With r²SCAN, we obtain for the Ta-Rh compound TaRh [P4/mmm] (fixed VRh cell) an average distance from each atom to its closest neighbor of 2.642 Å and an average nearest-neighbor distance at the 12-coordinate Ta site of 2.668 Å.
Calculations on Cs5AuO2Se [P4/mmm] (on the lattice of Cs5AuO2Te) with HSE yield an average distance from each atom to its closest neighbor of 2.772 Å and an average nearest-neighbor distance at the 12-coordinate Se site of 4.032 Å.
With r²SCAN, we obtain for the (010) face of cesium rubidium gold phosphide (CsRbAuP) [Ama2] (15.2-Å-thick slab) an average distance from each atom to its closest neighbor of 2.885 Å, a separation of the film's two opposite outermost atomic planes of 16.24 Å and a shortest interatomic contact of 2.346 Å.
Calculations on lithium cadmium gallium telluride (LiCd<sub>2</sub>GaTe<sub>4</sub>) [I-42m] (fixed LiCd<sub>2</sub>InTe<sub>4</sub> cell) with GGA-PBEsol yield an average distance from each atom to its closest neighbor of 2.723 Å and an average nearest-neighbor distance at the 4-coordinate Ga site of 2.658 Å.
With r²SCAN, we obtain for SrCuCo2F8(010) surface [Cmmm] (10.8-Å-thick slab) an average distance from each atom to its closest neighbor of 2.032 Å, a separation of the film's two opposite outermost atomic planes of 9.742 Å and a shortest interatomic contact of 1.955 Å.
Calculations on the Ti-Au compound Ti<sub>3</sub>Au [Pm-3m] (fixed Ti<sub>3</sub>Cu cell) with r²SCAN yield an average distance from each atom to its closest neighbor of 2.802 Å and an average nearest-neighbor distance at the 12-coordinate Au site of 2.802 Å.
With HSE, we obtain for gold indium iodide (AuInI<sub>4</sub>) [I-4] (fixed AgInI<sub>4</sub> cell) an average distance from each atom to its closest neighbor of 2.758 Å and an average nearest-neighbor distance at the 4-coordinate Au site of 2.808 Å.
Calculations on the (010) face of magnesium copper nickel germanide (Mg<sub>2</sub>CuNiGe<sub>2</sub>) [Ibam] (18.5-Å-thick slab) with r²SCAN yield an average distance from each atom to its closest neighbor of 2.530 Å, a separation of the film's two opposite outermost atomic planes of 16.03 Å and a shortest interatomic contact of 2.405 Å.
Calculations on the Ti-V-Ga compound TiV<sub>2</sub>Ga<sub>3</sub> [Cmmm] (ε = +2.4% along [010], all other strain components zero) with r²SCAN yield an average distance from each atom to its closest neighbor of 2.672 Å, a shortest center-to-vertex distance in the Ga coordination polyhedron of 2.681 Å and a longest Ga–neighbour distance in the first coordination sphere of 2.828 Å.
Calculations on the (010) face of Au-Cu-Ga compound Au<sub>3</sub>CuGa<sub>2</sub> [Pmmn] (10.7-Å-thick slab) with r²SCAN yield an average distance from each atom to its closest neighbor of 2.578 Å, a separation of the film's two opposite outermost atomic planes of 8.762 Å and a shortest interatomic contact of 2.516 Å.
Calculations on Al2SiO5 [Cmcm] (on the lattice of Al2TiO5) with r²SCAN yield an average distance from each atom to its closest neighbor of 1.815 Å and an average nearest-neighbor distance at the 6-coordinate Si site of 1.864 Å.
With r²SCAN, we obtain for the (100) face of lanthanum nickel germanide (La<sub>3</sub>Ni<sub>2</sub>Ge<sub>2</sub>) [Immm] (6.4-Å-thick slab) an average distance from each atom to its closest neighbor of 2.626 Å, a separation of the film's two opposite outermost atomic planes of 4.341 Å and a shortest interatomic contact of 2.275 Å.
Calculations on the (10-11) surface of Fe3SnGe [R-3m] (17.0 Å film) with GGA-PBEsol yield an average distance from each atom to its closest neighbor of 2.473 Å, a separation of the film's two opposite outermost atomic planes of 15.94 Å and a shortest interatomic contact of 2.361 Å.
With r²SCAN, we obtain for the W-Ru-Al compound WRuAl<sub>2</sub> [Ama2] (fixed WRuIr<sub>2</sub> cell) an average distance from each atom to its closest neighbor of 2.590 Å and an average nearest-neighbor distance at the 12-coordinate Al site of 2.719 Å.
Calculations on CaBiSe2Br [C2/m] (+1.5% biaxial strain in the (001) plane, other dimensions held) with r²SCAN yield an average distance from each atom to its closest neighbor of 2.812 Å, a shortest center-to-vertex distance in the Se coordination polyhedron of 2.711 Å and a longest Se–neighbour distance in the first coordination sphere of 3.214 Å.
With r²SCAN, we obtain for NbNiCo4 [F-43m] (on the lattice of NbIrCo4) an average distance from each atom to its closest neighbor of 2.495 Å and an average nearest-neighbor distance at the 16-coordinate Ni site of 2.798 Å.